Simulation summary

r2SCAN+rVV10 predicts that CdSnBi₂ (I-42d) has an interband imaginary permittivity ε″ at 3 eV of 14 and an interband imaginary permittivity ε″ at 5 eV of 6.6.
r²SCAN predicts that Zr₂CuGe₂ (C2/m) has a ρλ along the worst axis of 24.1 ×10⁻¹⁶ Ω m².
r²SCAN predicts that Fe3Pd12Ga (P4/mmm) has a Fe 3d partial density of states at the Fermi level per eV per Fe atom of 0.30, a Pd 4d partial density of states at the Fermi level per eV per Pd atom of 0.49, a Ga 4s partial density of states at the Fermi level per eV per Ga atom of 0.094 and a Ga 4p partial density of states at the Fermi level per eV per Ga atom of 0.15.
r²SCAN gives Ti₃Rh₂Zn (P4/mmm) a R at λ = 450 nm of 41 %, a R at λ = 550 nm of 45 %, a R at λ = 633 nm of 55 % and a R at λ = 650 nm of 56 %.
r2SCAN+rVV10 with HSE06 band edges gives S vacancy in SiS2 (P21/c) (site 4e at 0.25 0.14 0.49) a ZPL (h⁺ capture at q = -1) of 3.57 eV, a Franck–Condon relaxation energy on hole trapping by the -1 charge state of 0.78 eV, a mean phonon energy ħω for hole capture at q = -1 of 37 meV, a HR factor S, lower limit (h⁺ capture, charge state -1) of 21.2, a classical hole capture barrier from the configuration coordinate diagram (initial charge -1) of 2.50 eV and a free-to-bound emission peak (radiative hole capture, initial q = -1) of 2.79 eV.
HSE06 with r2SCAN's spin-orbit shift predicts that a bilayer with ZrSe₂ on top of W₀.₅Mo₀.₅Te₂ (remark: unreliable, as it has next to no gap) has a computed band gap E_g of W0.5Mo0.5Te2 of 1.29 eV and a computed band gap E_g of ZrSe₂ of 1.08 eV.
r²SCAN gives the 193Ir Mössbauer spectrum of Ba₄IrSn (C2/c) a δ_IS (Ir, rel. to Ir metal) of 2.15 mm/s.
r²SCAN predicts that Li2Tl2SeS3 (C2) has a valence-band hole effective mass at an angle of 18° to a of 0.45 m₀, a b-axis hole effective mass of 1.1 m₀ and a hole effective mass m_h* at 18° from the (001) normal of 3.2 m₀.